DFT results

According to HSE, Sr4BiSbBr2 (P21/m) has a mean distance from Bi to its 6 nearest neighbours of 3.281 Å.